DFT results

We ran r²SCAN on Sc6P3TeS2 (C2/m) and found that its plasma frequency is 3.69 eV, its Fermi-surface rms average of vF is 5.17 ×10⁵ m/s, its ρλ is 19.8 ×10⁻¹⁶ Ω m², its minimum plasma frequency is 2.90 eV, its highest plasma frequency ωp in any direction is 4.23 eV and its product of resistivity and electron mean free path along the most favourable axis is 16.3 ×10⁻¹⁶ Ω m².

When Mn4CeS8 (R-3m) is calculated with r²SCAN, the plasma frequency is 1.50 eV, the Fermi-surface rms average of vF is 2.10 ×10⁵ m/s, the ρλ is 50.1 ×10⁻¹⁶ Ω m², the minimum plasma frequency is 1.16 eV, the highest plasma frequency ωp in any direction is 1.64 eV and the product of resistivity and electron mean free path along the most favourable axis is 43.0 ×10⁻¹⁶ Ω m².

We ran r²SCAN on RhBi2 (P21/c) and found that its plasma frequency is 2.07 eV, its Fermi-surface rms average of vF is 4.88 ×10⁵ m/s, its ρλ is 60.1 ×10⁻¹⁶ Ω m², its minimum plasma frequency is 1.35 eV, its highest plasma frequency ωp in any direction is 2.36 eV and its product of resistivity and electron mean free path along the most favourable axis is 47.2 ×10⁻¹⁶ Ω m².

We ran r²SCAN on In4RuNiSr2 (Amm2) and found that its plasma frequency is 3.73 eV, its Fermi-surface rms average of vF is 4.73 ×10⁵ m/s, its ρλ is 17.7 ×10⁻¹⁶ Ω m², its minimum plasma frequency is 2.55 eV, its highest plasma frequency ωp in any direction is 4.62 eV and its product of resistivity and electron mean free path along the most favourable axis is 11.7 ×10⁻¹⁶ Ω m².

When MnNbB (Pmma) is calculated with r²SCAN, the plasma frequency is 2.94 eV, the Fermi-surface rms average of vF is 2.67 ×10⁵ m/s, the ρλ is 16.9 ×10⁻¹⁶ Ω m², the minimum plasma frequency is 2.00 eV, the highest plasma frequency ωp in any direction is 3.72 eV and the product of resistivity and electron mean free path along the most favourable axis is 12.1 ×10⁻¹⁶ Ω m².

We ran r²SCAN on Cu3Ca2Si (Cm) and found that its plasma frequency is 2.93 eV, its Fermi-surface rms average of vF is 3.62 ×10⁵ m/s, its ρλ is 24.0 ×10⁻¹⁶ Ω m², its minimum plasma frequency is 2.19 eV, its highest plasma frequency ωp in any direction is 3.66 eV and its product of resistivity and electron mean free path along the most favourable axis is 17.9 ×10⁻¹⁶ Ω m².

We ran r²SCAN on SnRu5Sc4 (P4/mmm) and found that its plasma frequency is 5.64 eV, its Fermi-surface rms average of vF is 6.00 ×10⁵ m/s, its ρλ is 10.2 ×10⁻¹⁶ Ω m², its minimum plasma frequency is 3.93 eV, its highest plasma frequency ωp in any direction is 6.32 eV and its product of resistivity and electron mean free path along the most favourable axis is 8.32 ×10⁻¹⁶ Ω m².

When TiPd2Te3 (P21/m) is calculated with r2SCAN+rVV10, the plasma frequency is 2.56 eV, the Fermi-surface rms average of vF is 2.93 ×10⁵ m/s, the ρλ is 24.8 ×10⁻¹⁶ Ω m², the minimum plasma frequency is 1.60 eV, the highest plasma frequency ωp in any direction is 3.57 eV and the product of resistivity and electron mean free path along the most favourable axis is 13.4 ×10⁻¹⁶ Ω m².